DFT results

| crystal | space group | method | result |
|---|---|---|---|
| BGaN2 | P-6m2 | r2SCAN+rVV10 | volume of the conventional unit cell (4 atoms) 50.03 Å³; volume per atom 12.51 Å³ |
| Br3GeRb | P21/m | r2SCAN+rVV10 | conventional cell volume 338.1 Å³; number of formula units Z 2 |